DFT results

1. Be₄SeO₇ (F-43m, #216): PET-OMat-S+D3(BJ) (machine-learned potential) cell volume V 411.0 Å³, number of formula units Z 4
2. CaSiF₆ (R-3, #148): HSE06 (remark: doubtful: the pseudopotential, basis or grid may have caused an error) cell volume V (hexagonal axes) 358.6 Å³, number of formula units Z 3
3. Rh₂AgIn (P4/mmm, #123): r²SCAN+SOC cell volume V 64.15 Å³, number of formula units Z 1, volume per atom 16.04 Å³
4. Co₂CuPtTi₂Si₆ (Pm, #6): MACE-MPA-0 (machine-learned potential) (remark: doubtful: the cell's symmetry or starting geometry may have kept it from a lower structure) cell volume V (Z = 1) 181.4 Å³, volume per atom 15.12 Å³
5. GaAlO3 (Cm): SevenNet-l3i5 (machine-learned potential) cell volume V (Z = 4) 205.9 Å³
6. Ni2MnIn (Fm-3m): r2SCAN cell volume V (Z = 4) 219.4 Å³
7. CsRbTe (P4₂/mmc, #131): PBEsol cell volume V (6 atoms) 322.4 Å³
8. PNbO4 (I41/a): PBEsol cell volume V 229.4 Å³, number of formula units Z 4
9. PdNiS₂ (Pmm2, #25): PBEsol cell volume V (8 atoms) 134.7 Å³, volume per atom 16.84 Å³
10. La₂RhSe (R-3m, #166): r2SCAN cell volume V (hexagonal axes) 334.3 Å³, number of formula units Z 3
11. CoNi₂Cu (Pmm2, #25): PBEsol cell volume V (4 atoms) 42.46 Å³
12. TiNiCuAl (F-43m, #216): PET-OMAD-S (machine-learned potential) cell volume V (Z = 4) 204.3 Å³
13. Tl₂Sn₂S₅ (C2/c, #15): r²SCAN+rVV10 cell volume V (Z = 4) 935.6 Å³
14. cubic BaZrO₃: PBEsol cell volume V 73.01 Å³, number of formula units Z 1, volume per atom 14.60 Å³
15. RbCu2(SO4)2(OH)·H2O (Cm): r2SCAN cell volume V (Z = 2) 400.3 Å³, volume per atom 11.12 Å³
16. Ba₂Pt₆AsP (R-3m, #166): r2SCAN cell volume V (hexagonal axes) 628.8 Å³, number of formula units Z 3
17. BeZn8As6 (Cmm2): r2SCAN cell volume V 1122 Å³, number of atoms in the cell 60
18. Ti₄RhAg (P4/mmm, #123): MACE-MPA-0 (machine-learned potential) cell volume V (6 atoms) 98.06 Å³, volume per atom 16.34 Å³
19. NaAg₃Ta₄O₁₂ (R3c, #161): r2SCAN cell volume V (hexagonal axes) 1446 Å³, number of formula units Z 6, volume per atom 12.05 Å³
20. K₂TlTaSe₄ (I-42m, #121): r²SCAN+D3(BJ)-ATM cell volume V 500.4 Å³, number of formula units Z 2
21. InGa₃Al₂P₆ (P3m1, #156): GFN1-xTB (tight binding) cell volume V (Z = 1) 270.5 Å³, volume per atom 22.54 Å³
22. RbAu₃Sn (R3m, #160): PBEsol cell volume V (hexagonal axes, 15 atoms) 411.1 Å³
23. Si₂CGe (Fmm2, #42): PET-OMat-S (machine-learned potential) cell volume V (16 atoms) 266.6 Å³
24. NbO₂ (C2/m, #12): PBEsol cell volume V (24 atoms) 319.9 Å³
25. CGe₂Si₅ (P3m1, #156): PET-OMat-S (machine-learned potential) cell volume V (8 atoms) 150.2 Å³
26. Pb₃SSe₂ (P-3m1, #164): PET-MAD-S 1.6 (machine-learned potential) cell volume V 171.6 Å³, number of formula units Z 1
27. Bi₃InTe₆ (R-3m, #166): r²SCAN+rVV10 cell volume V (hexagonal axes, Z = 6) 2054 Å³
28. ScRuIn₅ (P4/mmm, #123): PET-OMat-S (machine-learned potential) cell volume V (7 atoms) 157.0 Å³
29. Na₃AgPd₂Te₄ (Pmn2₁, #31): r²SCAN+rVV10 cell volume V (20 atoms) 516.6 Å³
30. Ca₂GaN (Cmcm, #63): r²SCAN+rVV10 cell volume V 320.8 Å³, number of formula units Z 4
31. MgAc₂O₄ (I4/mmm, #139): r²SCAN+D4 cell volume V (Z = 2) 204.1 Å³
32. Cu₁₂Hg₅BeIn₁₂S₃₀ (P1, #1): r²SCANh cell volume V 1299 Å³, number of formula units Z 1